Simulation summary

PBEsol gives Na (space group Im-3m) a volume of the unit cell (2 atoms) of 71.72 Å³.
r2SCAN gives BeCdS4Zn2 (space group Amm2) a volume of the unit cell (Z = 2) of 314.1 Å³.
PBEsol gives hexagonal La2O3 (space group P-3m1) a volume of the unit cell (5 atoms) of 79.81 Å³.
LDA gives AgCsPo (space group P4/nmm) a volume of the unit cell of 212.6 Å³, a number of atoms in the cell of 6 and a volume per atom of 35.43 Å³.
r2SCAN predicts that Cr3Rh4 (space group I4/mmm) has a volume of the unit cell (14 atoms) of 179.4 Å³.
PBEsol gives LaLuMgO4 (space group I4mm) a volume of the unit cell of 173.6 Å³ and a number of atoms in the cell of 14.
r2SCAN predicts that Ge8PbSn3 (space group Cm) has a volume of the unit cell of 650.6 Å³ and a number of atoms in the cell of 24.
LDA predicts that α-Fe has a volume of the unit cell (2 atoms) of 20.97 Å³ and a volume per atom of 10.48 Å³.
r2SCAN predicts that Si6TiWZr (space group P2) has a volume of the unit cell of 131.0 Å³ and a number of formula units Z of 1.
LDA predicts that LiSbS2 (space group Pmmm) has a volume of the unit cell of 86.89 Å³ and a number of atoms in the cell of 4.
PBEsol gives FeLaO3 (space group Pm-3m) a volume of the unit cell (Z = 1) of 55.70 Å³.
SevenNet-0 (machine-learned potential) predicts that TaCd3 (space group Pm-3m) has a volume of the unit cell (4 atoms) of 80.42 Å³ and a volume per atom of 20.11 Å³.
r2SCAN+U predicts that AcO3V (space group Imma) has a volume of the unit cell (20 atoms) of 252.8 Å³.
r2SCAN predicts that NdP5O14 (space group Pmna) has a volume of the unit cell (80 atoms) of 1046 Å³.
PBEsol gives VWSi2C4 (space group P3m1) a volume of the unit cell of 88.37 Å³ and a number of formula units Z of 1.
r2SCAN+rVV10 predicts that CsAuBr2F (space group I4/mmm) has a volume of the unit cell (Z = 4) of 577.0 Å³.